| Compound | Space group | System | Method | Result |
|---|---|---|---|---|
| cesium zinc uranium chloride CsZn2UCl8 | #148 | - | HSE06 | computed smallest valence-to-conduction band separation at the same k-point 3.23 eV |
| C2H5LiO2 | #61 | - | r2SCAN+rVV10 | overall nucleus-to-nucleus thickness of the 2D sheet 6.53 Å; centre-to-centre layer separation in the crystal 7.88 Å; closest interlayer contact distance 2.28 Å |
| UBa2Na2O2S4 | #2 | F_S defect, site 2i at 0.32 0.66 0.82 | r2SCAN with HSE06 band edges | zero-phonon line energy E_ZPL for capture of a hole by the defect with charge 0 1.31 eV; relaxation energy for hole capture in charge state 0 0.53 eV; average phonon energy ⟨ħω⟩ for hole trapping at a defect of charge 0 56 meV; lower limit of the Huang-Rhys parameter for hole capture at q = 0 9.5; classical activation energy for non-radiative capture of a hole by the defect with charge 0 0.28 eV; emission maximum assuming radiative hole capture by a center of charge 0 0.78 eV |
| InP(001) with an Y5Si3 overlayer | - | - | r2SCAN | specific interfacial energy -1.11 J/m² |
| CdYIO6 | #163 | - | r2SCAN | hole effective mass mh* in the (001) plane 6.4 m₀; mh* (∥ c) 3.0 m₀ |
| NiAs-type RhTe | - | - | r2SCAN | vib. free energy (50 K) 22 meV atom⁻¹; vib. free energy (100 K) 16 meV atom⁻¹; vib. free energy (200 K) -9 meV atom⁻¹; vib. free energy (298 K) -46 meV atom⁻¹; vib. free energy (600 K) -202 meV atom⁻¹; vib. free energy (1000 K) -470 meV atom⁻¹ |
| chalcopyrite AlCuSe2 | - | n-type carriers | HSE06+SOC | maximum power factor per unit relaxation time (PF/τ) for Seebeck magnitudes ≥ 100 μV/K at 600 K 4.4 ×10¹⁰ W/(m K² s); maximum power factor per unit relaxation time (PF/τ) for Seebeck magnitudes ≥ 100 μV/K at 900 K 9.4 ×10¹⁰ W/(m K² s) |
| gallium aluminum phosphide GaAlP2 | #160 | P_Ga defect | r2SCAN with HSE06 band edges | number of unpaired electrons (q = +2) 0.00; number of unpaired electrons (q = +1) 1; number of unpaired electrons (q = 0) 0.00; number of unpaired electrons (q = -1) 1 |
| In3KO2F6 | #164 | - | r2SCAN | energy above hull (E_hull) 74 meV atom⁻¹; atomisation energy per atom 4.13 eV atom⁻¹; density 4.10 g/cm3 |
| gadolinium copper tin sulfide Gd3CuSnS7 | #173 | at 600 K | r2SCAN | phonon thermal conductivity in the a direction inside one 100 nm grain 0.56 W/m-K; b-axis κph within one 100 nm crystallite 0.56 W/m-K; lattice thermal conductivity along the c axis within a single 100 nm grain 0.67 W/m-K |
| lanthanum aluminum sulfide La4Al2S | #12 | - | r2SCAN | mean La Bader volume 29.1 Å^3; mean Al Bader volume 35.5 Å^3; mean S Bader volume 27.4 Å^3 |
| lithium bismuth antimonide Li12Bi3Sb | #44 | - | PBEsol | density 4.276 g/cm3; average nearest-neighbor distance ⟨dNN⟩ 2.720 Å; cell length a 4.717 Å; lattice constant b 16.77 Å; unit-cell edge length c 8.169 Å; mean nearest-neighbour (NN) distance of bismuth for a coordination number of 11 2.925 Å |